Calculated properties

tetragonal HfZnPd6 (space group P4/mmm, No. 123); DFT (r2SCAN); cell volume 243.2 Å³; number of formula units Z 2